DFT results

Q: What does r2SCAN+rVV10 give for KAgZnS2 [Cmme]?
A: The electron effective mass m* is 0.40 m_e.